Sn₃AgBa₃ (Imm2), (001)-oriented surface
functional: the study of adsorption in HSE06+D4 (starting from r2SCAN+rVV10's structures)
remark: on one of two sides that nearly tie
ΔE_ads(HCOO) at the HSE06-D4 level: -2.85 eV
HSE06+D4 adsorption energy difference (COOH minus HCOO): 1.269 eV